We ran r2SCAN+rVV10 on a trigonal GeO$_2$(10$\bar{1}$1)/cubic RuSi(100) stack and found that its shortest distance across is 1.69 Å.
When orthorhombic GeS(100)/monoclinic Bi$_2$O$_3$(010) is calculated with r2SCAN+rVV10 with HSE06 band edges, the valence offset (film less substrate) is 1.95 eV.
We ran DFT-r2SCAN on tin(IV) pyrophosphate (SnP$_2$O$_7$) (P2$_1$/c, no. 14) and found that its isochoric specific heat at 298 K is 0.534 J/(g K).
We ran r2SCAN+DMFT at 600 K with a fixed double counting, paramagnetic on TiW4Mn5 (Cmmm) (double counting: fixed, bands: r2scan, kelvin: 600) and found that its paramagnet's gap by DMFT is 0.0 eV.
We ran DFT (LDA) on intermetallic Mn$_2$W (I4/mmm, no. 139) and found that its density of states within about 0.4 eV of the Fermi level is 1.506 states/eV per atom, its spin polarisation near the Fermi level is 36.45 % and its largest spin moment on one atom is 1.611 μB.
When the Ti-terminated Ti$_2$SnC(0001) (211 MAX type)–TiN(001) interface is calculated with r2SCAN+rVV10, the work of separation is 2.99 J/m² and the spacing is 2.12 Å.
We ran sX-LDA on Ge$_2$Si (I4$_1$/amd, no. 141) ((110) in-plane biaxial strain of +2%) and found that its calculated smallest direct gap is 0.661 eV.
We ran DFT-r2SCAN on a sheet of Mn2NiO8 (P-3) (3 layers) and found that its surface ionization energy is 8.14 eV.
When tungsten aluminum boride (WAlB) (Cmcm, no. 63) is calculated with DFT-r2SCAN, the energy of formation is -0.33 eV per atom.
When CrMo$_3$C$_2$N$_2$ (P$\bar{6}$m2, no. 187) is calculated with revTPSS, the density of states within about 0.2 eV of the Fermi level is 0.382 states/eV per atom.
When ZrMn3Rh4Ga2 (R-3m) is calculated with DFT-r2SCAN, the energy of formation is -0.65 eV per atom.
When PdFeOTe (P4/nmm, no. 129) (at a pressure of 1.5 GPa) is calculated with mBEEF (remark: doubtful: it relaxed to a cell whose proportions differ from the given one's by over 8%), the net moment is 1.07 μB per atom.
We ran DFT-r2SCAN on the scandium aluminum iridium oxide ScAlIrO$_6$ (P$\bar{3}$1c, no. 163) (evaluated at temperature T = 600 K) and found that its cubic forces at classical thermal displacements percent of harmonic is 19, its four phonon percent of heat carrying phonons scattering is 5 and its tunnelling percent of conductivity is 8.
When the neutral Y vacancy (next to 2 Al and 5 Ga) in ordered YGa$_{0.75}$Al$_{0.25}$ (Pmm2, no. 25) (vs. pure elements, 32 atoms/cell) is calculated with DFT (LDA) (remark: doubtful: it includes the strain energy of another functional's geometry), the defect formation energy is 3.68 eV.
When Pb$_3$TeSe$_2$ (P$\bar{3}$m1, no. 164) is calculated with DFT-r2SCAN, the holes' distance to the next band at their edge is 0.92 eV.
When Cu2HgSiS4 (Pmn21) is calculated with phonons at Γ and the response to a field (r2SCAN+rVV10), the static permittivity, as AMSET was given it is 12.2 and the polar phonon's effective energy is 20 meV.
We ran r2SCAN+rVV10 shifted to the HSE06 gap on intermetallic LaMg$_3$Bi$_3$ (R$\bar{3}$, no. 148) and found that its refractive index at long wavelengths is 3.66, its electronic permittivity is 13.4, its refractive index at 589 nm is 4.50, its birefringence at long wavelengths is 0.199, its birefringence at 589 nm is 0.610 and its onset of direct absorption at 1 per μm is 1.39 eV.
We ran DFT-r2SCAN on intermetallic Ta$_2$NbMo (P4/mmm, no. 123) and found that its field gradient Vzz (Ta) is 1.60 ×10²¹ V/m², its field gradient's asymmetry (Ta) is 0.00, its quadrupole coupling size (Ta) is 122 MHz, its highest NQR line (Ta) is 26.2 MHz, its field gradient Vzz (Nb) is 0.00 ×10²¹ V/m² and its field gradient Vzz (Mo) is -0.94 ×10²¹ V/m².
We ran DFT-r2SCAN on W2B (I4/mcm) and found that its lattice constant a is 5.559 Å, its lattice constant c is 4.762 Å, its density is 17.09 g/cm³, its mean distance to the nearest neighbour is 2.382 Å, its shortest distance from B to its first shell of neighbours is 2.381 Å and its longest distance from B to its first shell of neighbours is 2.382 Å. Experiment gives it a = 5.564 Å (tetragonal) and a density of 17.09 g/cm³.
When a Mg–vacancy defect pair (Mg$_\text{In}$–V$_\text{In}$) in bixbyite indium sesquioxide is calculated with DFT-HSE06 (remark: Mg_In–v_In(+2) can rearrange into a lower defect; the host may rearrange around Mg_In–v_In(+2); v_In(+2) can rearrange into a lower defect; the host may rearrange around v_In(+2)), the binding energy (positive if they attract) (Mg_In(0) + v_In(+2) → Mg_In–v_In(+2)) is 1.01 eV.
We ran DFT-r2SCAN on the (110) facet of wurtzite-derived Zn$_3$MoN$_4$ (terminated by Zn over N and Zn) and found that its surface energy is 1.03 J/m².
We ran DFT-r2SCAN on intermetallic Ti$_6$PtAl$_2$ (P$\bar{6}$2m, no. 189) and found that its bulk modulus is 132 GPa.
We ran r2SCAN+rVV10 on the magnesium indium selenide MgIn$_{10}$Se$_{16}$ (P$\bar{4}$m2, no. 115) and found that its density is 5.66 g/cm³, its energy above competing phases is 6 meV/atom and its cohesive energy is 3.38 eV/atom.
When TaPt2 on GaN(000-1) is calculated with r2SCAN with HSE06 band edges (remark: this method failed its lab check), the electron barrier is 1.47 eV and the hole barrier is 1.68 eV.
We ran r2SCAN, intrinsic part, bands filled at 300 K on pyrite-type platinum dibismuthide and found that its spin Hall conductivity in r2SCAN with the spin along its own flow is 95 ħ/e S/cm and its spin Hall conductivity in r2SCAN is 673 ħ/e S/cm.
When the titanium zinc nitride Ti$_3$ZnN (Cmcm, no. 63) is calculated with DFT-r2SCAN (remark: −3.19 eV on another face), the adsorption energy of CO by r2SCAN is -3.874 eV.
We ran DFT-HSE06 on ScHOSe (P2$_1$/m, no. 11) (in the YHOSe lattice) and found that its calculated smallest direct gap is 2.949 eV.
We ran DFT-r2SCAN on the potassium protactinium neptunium oxide K$_2$PaNpO$_6$ (Fm$\bar{3}$m, no. 225) and found that its electrons per atom (filled shells, K 3p) is 6.0, its band centre from the valence band top (filled shells, K 3p) is -13.72 eV, its electrons per atom (filled shells, Pa 6d) is 1.6, its band centre from the valence band top (filled shells, Pa 6d) is -4.56 eV, its electrons per atom (filled shells, Pa 5f) is 1.5 and its band centre from the valence band top (filled shells, Pa 5f) is -3.43 eV.
We ran r2SCAN+rVV10 on AsSeS (C2/m, no. 12) and found that its energy above hull is 110 meV/atom, its cohesive energy is 2.98 eV/atom and its density is 4.54 g/cm³.
We ran DFT-r2SCAN on the (10$\bar{1}$1) facet of intermetallic Cu$_2$ZrSn (P6$_3$/mmc, no. 194) and found that its surface energy is 1.55 J/m².
When CoIrPt14 (Amm2) is calculated with DFT-r2SCAN, the net moment is 0.43 μB per atom.
When a N atom occupying an O lattice site in tin tantalum oxide SnTaO$_3$ (C2, no. 5) (crystallographic site 4c, frac. coords. [0.14, 0.03, 0.33]) is calculated with r2SCAN with HSE06 band edges, the transition level above valence band (+1/0) is 0.06 eV and the transition level below conduction band (+1/0) is 0.00 eV.